First-principles data

BaBiK (F4̄3m, #216) by r2SCAN -> volume of the conventional unit cell 587.0 Å³, number of formula units Z 4
CdI2-type hafnium diselenide by r²SCAN+D3(BJ) -> unit-cell volume (Z = 1) 75.31 Å³
CrMgO₇P₂ (P1̄, #2) by r²SCAN+U -> volume of the unit cell (Z = 2) 242.9 Å³
BiNaO₂ (C2/c, #15) by r²SCAN+rVV10 -> unit cell volume (16 atoms) 241.9 Å³
CeIrSi (P2₁3, #198) by r2SCAN -> unit-cell volume 255.2 Å³, number of atoms in the cell 12
MgSTe₃Zn₃ (R3m, #160) by PET-MAD-S 1.6 (machine-learned potential) -> unit cell volume (hexagonal axes) 651.6 Å³, number of formula units Z 3
PbMgSe2 (Pmmn) by vdW-DF2 -> unit cell volume 263.3 Å³, number of formula units Z 2
ordered Sc₀.₇₅Al₀.₂₅N (I4/mmm, #139) by PBEsol -> unit cell volume (16 atoms) 168.6 Å³